| formula | symmetry | method | result |
|---|---|---|---|
| NaTl3Ce2Se6 | C2/m, monoclinic | r²SCAN with spin–orbit coupling | VB spin splitting 0.00 meV; linear spin-splitting coefficient for holes 0.00 eV Å; spin-splitting energy ΔE (CB) 0.00 meV; spin-splitting coefficient αCB 0.00 eV Å |
| Tl5GaCl8 | F-43m, cubic | r²SCAN with spin–orbit coupling | VB spin splitting 28 meV; spin-splitting energy ΔE (CB) 0.00 meV; spin-splitting coefficient αCB 0.08 eV Å |